Computed values

When Sc2Hf2PdPt11 (I4/mmm) is calculated with DFT-PBEsol, the volume of the conventional unit cell is 497.4 Å³ and the number of atoms in the cell is 32.
When hexagonal germanium dioxide is calculated with MACE-MPA-0+D3(BJ) (machine-learned potential), the volume of the conventional unit cell (Z = 3) is 123.9 Å³ and the volume per atom is 13.77 Å³.
When Ba4PoO6 (R-3c) is calculated with DFT-r2SCAN, the volume of the conventional unit cell (hexagonal axes) is 1272 Å³ and the number of atoms in the cell is 66.
When LaNiO2 (P4/mmm) is calculated with DFT-r2SCAN (remark: doubtful), the volume of the conventional unit cell is 52.52 Å³, the number of formula units Z is 1 and the volume per atom is 13.13 Å³.